Simulation summary

compound & symmetry & case & observed & theory & result \\
\hline
B-Nb2O5 & C2/c & - & density = 5.29 g/cm³ (B, X-ray); Nb2O5 (orthorhombic, Pbam): band gap = 3.5 eV & HSE06 & calculated direct band gap 4.27 eV; crystallographic density Dx 5.24 g/cc \\
BaSnSi3O9 & #188 & Sb-for-Sn substitution, at the allowed chemical potentials that minimize its formation energy & - & r²SCAN with HSE06 band edges & energy of formation for net charge +1 with the electron chemical potential at the VBM -3.38 eV; energy of formation for net charge -1 with the electron chemical potential at the VBM 5.33 eV \\
RhCu6Zn & #187 & - & - & r²SCAN & partial DOS of Rh 4d states at EF per eV and Rh atom 0.96; partial DOS of Cu 3d states at EF per eV and Cu atom 0.14; partial DOS of Zn 3d states at EF per eV and Zn atom 0.005 \\
BiI3 & #162 & - & - & r²SCAN+rVV10 and r²SCAN & electron Fröhlich coupling constant 1.58; electron polaron stabilization energy 25 meV; polaronic electron mass 0.54 m₀; average longitudinal optical (LO) phonon energy 16 meV \\